First-principles data

formula; symmetry; method; remark; Pugh's ratio B/G; longitudinal wave speed cL [km s⁻¹]; shear wave velocity [km s⁻¹]; mean sound velocity vm [km s⁻¹]; θD [K]; minimum lattice thermal conductivity κ_min [W m⁻¹ K⁻¹]
ScY9La2; P4/mmm, No. 123; r²SCAN; metallic, and in good metals electrons carry most of the heat; 1.53; 3.89; 2.30; 2.55; 235; 0.45
Al4Ir5Mn; P4/mmm, No. 123; r²SCAN; metallic, and in good metals electrons carry most of the heat; 1.82; 5.53; 3.12; 3.47; 433; 1.2
Mn6Mg4CsO15; Im-3m, No. 229; r²SCAN+U; metallic, and in good metals electrons carry most of the heat; 1.57; 7.21; 4.24; 4.70; 627; 1.8
GeSi2As4; I-42m; r²SCAN; -; 1.48; 4.92; 2.93; 3.25; 343; 0.76
Al3ZnNb2; P6_3/mmc, No. 194; r²SCAN; metallic, and in good metals electrons carry most of the heat; 1.38; 7.12; 4.33; 4.78; 572; 1.4
Sn3Sc7; Immm, No. 71; r²SCAN; metallic, and in good metals electrons carry most of the heat; 1.98; 5.00; 2.75; 3.06; 321; 0.72
Zr2Pd2GaBi; I-42d; r²SCAN; -; 2.29; 4.67; 2.45; 2.74; 296; 0.70
SnK2Se3; P-1, No. 2; r²SCAN+rVV10; -; 2.11; 2.75; 1.48; 1.65; 154; 0.31
Sn3Ag2Te4; C2/m, No. 12; r²SCAN+rVV10; -; 1.75; 3.08; 1.75; 1.95; 189; 0.39
V2Cr3Mn3O16; P1, No. 1; r²SCAN+U; -; 1.73; 7.08; 4.05; 4.50; 612; 1.8
CrErO4; I4_122, No. 98; r²SCAN+U; -; 2.71; 6.01; 2.99; 3.36; 427; 1.2
CrPd5Te; P4/mmm; r²SCAN; metallic, and in good metals electrons carry most of the heat; 3.05; 4.52; 2.16; 2.43; 282; 0.75